DFT results

Within OFR2, NbPt (space group Pnma) is found to have a density of states within about 0.4 eV of the Fermi level of 0.714 states/eV per atom.
Within optPBE-vdW, a zinc-for-vanadium substitution (site 1 of 3) in monoclinic V5S8 (space group C2/m) (on 1 of 10 sublattice sites) is found to have a density of states within about 0.4 eV of the Fermi level of 0.675 states/eV per atom, a spin polarisation near the Fermi level of 10.23 %, a net spin moment of the cell of 3.006 μB and a largest spin moment on one atom of 1.453 μB.
Within DFT (PBEsol), hexagonal ScTi3N4 (space group P63/mmc) is found to have a density of states within about 0.4 eV of the Fermi level of 0.361 states/eV per atom, a shear modulus (Hill average) of 185.9 GPa, a Young's modulus (Hill average) of 455.0 GPa, an elastic constant C11 of 519.2 GPa, an elastic constant C12 of 144.4 GPa and an elastic constant C13 of 155.2 GPa.
Within r2SCAN+rVV10, orthorhombic Cu2CdSnSe2Te2 (space group Fmm2) is found to have a density of states within about 0.4 eV of the Fermi level of 0.115 states/eV per atom.